DFT results

## Bi₆HfO₈(PO₄)₂ (space group C2), Al_Hf defect
HSE06 results
charge-state transition level (-/+) referenced to the VBM: 0.68 eV
charge-state transition level (-/+) under the CBM: 3.44 eV

## Nb₄GaC₃ (101̄2) surface (space group P6₃/mmc)
r2SCAN results
γ_surf: 2.41 J/m²

## monoclinic hafnium oxide (space group P2₁/c), vacancy-assisted diffusion of substitutional Zr on Hf sites, charge state -4
r2SCAN results
ΔEm ([0 0 1] direction): 3.15 eV
peak energy of the highest guest-atom jump: 2.05 eV
upper-bound migration energy Em parallel to the (1 0 0) plane: 3.21 eV
migration barrier ΔEm in all three dimensions (upper limit): 3.90 eV

## AgBiF5 (space group C2/c)
r2SCAN results
magnitude of the Ag spin magnetic moment with spin-orbit coupling: 0.48 Bohr magnetons

## K₃NbO₃S (space group P2₁/m)
r2SCAN results
convex hull distance ΔE_hull: 20 meV atom⁻¹
E_coh: 4.75 eV/atom
crystal density: 2.68 g/cm3

## Cd2BeS2Te (space group I-4m2)
r2SCAN results
harmonic mean of the directional hole effective masses: 0.480 m₀

## NdGa₂ (101̄0) surface (space group P6/mmm), terminated by Ga over Nd
r2SCAN results
γ_surf: 1.60 J/m²

## CoAgSn4 (space group C2/c)
r2SCAN results
NN Co–Sn separation: 2.62 Å
NN Ag–Sn separation: 2.84 Å

## InGa₃Al₂N₆ (space group C222)
PBEsol results
lowest optical phonon frequency at Γ (imaginary shown as negative): 145.3 cm-1
mean high-frequency relative permittivity: 5.759
directionally averaged long-wavelength refractive index: 2.400

## TeSe₂ (space group R3̄m)
r2SCAN + SOC results
remark: The undoped crystal's own electrons and holes change the coefficient by 10 μV/K or more up to 10¹⁹ per cm³ at 300 K, up to 10²⁰ at 600 K and up to 10²⁰ at 900 K, and the second set's often at heavier doping and lower temperature too. Those values, of which some even have their sign reversed, hang on the gap, and on giving electrons and holes the same relaxation time. r2SCAN usually makes a gap too narrow. HSE06 gives these bands a gap of 0.21 eV
Seebeck coefficient Sa of the undoped material at 300 K: -127 μV K⁻¹
Seebeck coefficient Sa of the undoped material at 600 K: -58 μV K⁻¹
Seebeck coefficient Sa of the undoped material at 900 K: -36 μV K⁻¹
undoped thermopower at 300 K with ∇T along c: -13 μV K⁻¹
undoped thermopower at 600 K with ∇T along c: 26 μV K⁻¹
undoped thermopower at 900 K with ∇T along c: 56 μV K⁻¹

## ZnIn2TeSe3 (space group P1), interstitial H, in the growth that favours it most
r2SCAN+rVV10 with HSE06 band edges results
formation energy at the VBM for charge state +1: 0.58 eV
formation energy at the VBM for charge state -1: 3.17 eV

## TaV₃C₂ (space group Imma)
r2SCAN results
mean atoms-in-molecules (AIM) charge on Ta: 1.04 e
mean atoms-in-molecules (AIM) charge on V: 1.04 e
mean atoms-in-molecules (AIM) charge on C: -2.08 e